TiBi4 [P4/mcc], (210) surface by r2SCAN+rVV10 (remark: perhaps lowered by a distortion) → surface energy γ 0.40 J m-2
CaZn₂As₂ [P3̄m1], excess electron self-trapped as a small polaron by DFT-r2SCAN (remark: no self-trapped carrier was found) → trapping energy E_trap 0.00 eV
HfTiO4 [P1] by DFT-r2SCAN (remark: signs depend on the cell's orientation) → Pockels tensor component r62 -0.39 pm/V, Pockels tensor component r33 -0.36 pm/V, Pockels tensor component r51 -0.30 pm/V, Pockels tensor component r23 0.18 pm/V, Pockels tensor component r52 -0.11 pm/V, Pockels tensor component r42 -0.08 pm/V
La₂AgMnSe₅ [Cmcm] by DFT-r2SCAN → magnetic moment per atom 0.46 Bohr magnetons per atom
alpha-PbO2-type SnO₂ [Pbcn], N-on-O substitution by r2SCAN with HSE06 band edges → emission FWHM at 300 K for hole capture in charge state -1 0.61 eV
HgGa₄P₄Se [R3m], P vacancy, Wyckoff site 3a, x = 0, y = 0, z = 0.05 by r2SCAN with HSE06 band edges (remark: further charges may be stable) → trap level Et − Ev (0/+1) 0.41 eV, trap depth Ec − Et (0/+1) 1.22 eV, trap level Et − Ev (−1/0) 0.99 eV, trap depth Ec − Et (−1/0) 0.64 eV, trap level Et − Ev (−2/−1) 1.45 eV, trap depth Ec − Et (−2/−1) 0.18 eV
Ca₂MgMn₂(CN₂)₅ [C2/m] by r2SCANh → mean atomic volume 12.4 A^3/atom
W₂RuB₂ [Immm] by DFT-r2SCAN → electric field gradient Vzz at W -9.35 ×10²¹ V/m², asymmetry parameter of the electric field gradient at W 0.02, electric field gradient Vzz at Ru 5.76 ×10²¹ V/m², asymmetry parameter of the electric field gradient at Ru 0.22, Ru quadrupolar coupling constant CQ (absolute value) 64.0 MHz, highest pure quadrupole resonance frequency of ruthenium 19.0 MHz
W₆AlSi [Pm3̄] by DFT-r2SCAN → electric field gradient Vzz at W 5.74 ×10²¹ V/m², asymmetry parameter of the electric field gradient at W 0.54, electric field gradient Vzz at Al 0.00 ×10²¹ V/m², electric field gradient Vzz at Si 0.00 ×10²¹ V/m²
CaLa4N4 [I4/m], (100) surface, 8.2 Å film by PET-OMat-S (machine-learned potential) → surface energy γ 0.52 J m-2
Al₂SbAs [I4̄2d] by r2SCAN+SOC → undoped Seebeck coefficient at 900 K in the density-of-states scattering model -226 μV K⁻¹
Ti₅Ge₂Sb₂ [Cmce] by DFT-r2SCAN → ρλ along the worst axis 46.6 ×10⁻¹⁶ Ω m²